Simulation summary

beta-O2Pt (-4.5% [001] uniaxial strain, lateral dimensions fixed) was studied in HSE06, where its calculated minimum direct energy gap equals 2.395 eV, its E(ε) − E(0) equals 38.82 meV/atom and its uniaxial stress (+ tensile, − compressive) equals -25.70 GPa.
B2CaHfO6 (space group R-3c, No. 167) (under biaxial strain of -3.6% in the (0001) plane, other dimensions fixed) was studied in r2SCAN, where its mean nearest-neighbour distance equals 1.524 Å, its minimum first-shell coordination distance d_min of B equals 1.361 Å and its longest B bond length in the first coordination shell equals 1.361 Å.